First-principles data

crystal, space group, method, remark, result
GaCoLa3, "C2/m, monoclinic", r2SCAN meta-GGA, -, total magnetic moment 0.00 μB/formula unit
ScTlO2, "P63/mmc, hexagonal", r2SCAN meta-GGA, -, net moment per formula unit 0.00 μB
HgRuKAs, "P4/nmm, tetragonal", r2SCAN meta-GGA, -, magnetic moment per formula unit 0.00 μB
Re2Hg2O7, "Fd-3m, cubic", DFT (PBEsol), another spin order may be lower, magnetic moment 1.01 μB per formula unit